Computed values

Formula & Symmetry & Functional & Absorption cross section per unit volume of a small sphere in water from 400 to 700 nm [μm²/μm³] & Absorption cross section per unit volume of a small sphere in water from 700 to 1350 nm [μm²/μm³] \\
\hline
La$_{2}$Pt$_{3}$InGa$_{4}$ & P-4m2 & DFT-r2SCAN & 20 & 6.0 \\
Y6IrSe3S2 & C2/m & DFT-r2SCAN & 23 & 14 \\
Mg$_{4}$PtSn & C2/c & DFT-r2SCAN & 14 & 4.2 \\
AuInGa & P4/nmm & DFT-r2SCAN & 8.8 & 3.8 \\
HfTi$_{2}$ & P6/mmm & DFT-r2SCAN & 13 & 3.9 \\
Ni$_{7}$Zn$_{2}$Ga$_{3}$ & Fmmm & DFT-r2SCAN & 23 & 4.9 \\
Ca$_{6}$As$_{3}$O$_{2}$ & I4/mmm & DFT-r2SCAN & 2.3 & 13 \\
La$_{4}$NS$_{3}$ & Cmmm & DFT-r2SCAN & 24 & 19 \\
AgIn & Pmmn & DFT-r2SCAN & 7.3 & 2.3 \\
BaIrZn$_{3}$ & Imma & DFT-r2SCAN & 17 & 11 \\
Ba$_{2}$Pt$_{5}$Cu$_{5}$ & Pmmm & DFT-r2SCAN & 15 & 3.5 \\
LaYNi$_{4}$In$_{2}$ & Pmm2 & DFT-r2SCAN & 17 & 5.2 \\